Computed values

Crystal, Symmetry, Method, Result
MnSn2 (manganese distannide), "I4/mcm, tetragonal", MACE-MPA-0 (machine-learned potential), conventional cell volume 242.6 Å³; number of atoms in the cell 12
Br4 Cl1 I1 In4 Rb2, "Cmmm, orthorhombic", DFT (LDA), conventional cell volume 826.2 Å³; number of atoms in the cell 24; volume per atom 34.43 Å³
C2 Ge5 Si3, "R3m, rhombohedral", DFT-r2SCAN, conventional cell volume (hexagonal axes) 528.0 Å³; number of formula units Z 3
Ag1 Nb1 O4 Rb2, "I-42m, tetragonal", DFT-r2SCAN, conventional cell volume (16 atoms) 329.2 Å³; volume per atom 20.58 Å³
Mg2PAs3, Cmc21, DFT-HSE06, conventional cell volume 582.2 Å³; number of atoms in the cell 24
I6 Nb1 Rb2, "Fm-3m, cubic", BEEF-vdW, conventional cell volume (Z = 4) 1613 Å³; volume per atom 44.81 Å³
1T-TiTe2, P-3m1, vdW-DF-cx, conventional cell volume (Z = 1) 77.19 Å³
B2 RhIn, -, SevenNet-0 (machine-learned potential), conventional cell volume (2 atoms) 34.07 Å³
VO2 (vanadium dioxide), "P21/c, monoclinic", DFT-r2SCAN, conventional cell volume (12 atoms) 131.8 Å³
BiPdTe, P213, DFT-r2SCAN, conventional cell volume 304.1 Å³; number of atoms in the cell 12
tetragonal cuprous iodide, -, PBE+D3(BJ), conventional cell volume (4 atoms) 101.7 Å³
stannite Cu2HgGeTe4, "I-42m, tetragonal", HSEsol, conventional cell volume (16 atoms) 444.2 Å³
KAlO2 (potassium aluminate), "Pna21, orthorhombic", DFT-r2SCAN, conventional cell volume 232.5 Å³; number of formula units Z 4
C15 CaAl2, -, DFT-PBEsol, conventional cell volume (Z = 8) 501.2 Å³
Ba2 O15 P5 Rb1, "Pc, monoclinic", r2SCAN+rVV10, conventional cell volume (46 atoms) 680.3 Å³
Br2O (dibromine oxide), "I41/amd, tetragonal", r2SCAN+D4, conventional cell volume 575.0 Å³; number of atoms in the cell 24; volume per atom 23.96 Å³
Hf2AlN MAX phase, -, DFT-PBEsol, conventional cell volume (Z = 2) 123.3 Å³
I6 In1 Rh1, "C2, monoclinic", r2SCAN+rVV10, conventional cell volume (Z = 2) 575.7 Å³
Mg1 Y2 Zn3, "R-3m, rhombohedral", DFT-r2SCAN, conventional cell volume (hexagonal axes) 1097 Å³; number of formula units Z 9
Ba2 F3 H3 Na2, "P-4m2, tetragonal", PET-OMat-S (machine-learned potential), conventional cell volume (10 atoms) 157.3 Å³; volume per atom 15.73 Å³
Ba1 Cl1 F1, "P4/nmm, tetragonal", MACE-MPA-0+D3(BJ) (machine-learned potential), conventional cell volume 141.7 Å³; number of atoms in the cell 6
wurtzite gallium(III) nitride, "P63mc, hexagonal", MACE-MPA-0 (machine-learned potential), conventional cell volume (Z = 2) 46.70 Å³
filled β-Mn-type Mo3Rh2N, -, DFT-r2SCAN, conventional cell volume 312.5 Å³; number of atoms in the cell 24
Ba2GeSe4, P21/m, DFT-PBE, conventional cell volume 446.2 Å³; number of atoms in the cell 14; volume per atom 31.87 Å³